Computed values

[r2SCAN] SrTa2N4 (space group Cmcm): mean electron mass = 0.49 m_e
[r2SCAN] Sr2BiCl (space group R-3m): mean electron mass = 0.22 m_e
[LMBJ] PbCd4Se5 (space group Imm2): mean electron mass = 0.59 m_e
[r2SCAN] CsBeH3 (space group C2/m): mean electron mass = 0.74 m_e